Calculations on Cd1 Ni1 O6 Pu1 (C2/c) with r2SCAN+U yield an energy above hull of 146 meV/atom and a density of 7.52 g/cm³. Calculations on As1 Ba2 I1 (R3m) with MACE-MPA-0 (machine-learned potential) yield a formation energy of -1.51 eV/atom.